{"formula": "Ag2Pt3Se8", "sg": "C2/m", "xc": "DFT (r2SCAN)", "energy above the hull (EAH) [meV per atom]": 87, "energy of cohesion [eV/atom]": 3.57, "DOS at the Fermi level [per eV per atom]": 0.44, "γ_band [mJ/(mol K²)]": 13.4, "volumetric mass density [g/cm³]": 7.99, "energy of formation including the spin-orbit interaction [eV/atom]": -0.261}
{"formula": "SrMnPdGe2", "sg": "I-4m2", "xc": "DFT (r2SCAN)", "energy above the hull (EAH) [meV per atom]": 1, "energy of cohesion [eV/atom]": 4.00, "DOS at the Fermi level [per eV per atom]": 0.33, "γ_band [mJ/(mol K²)]": 3.95, "volumetric mass density [g/cm³]": 6.61}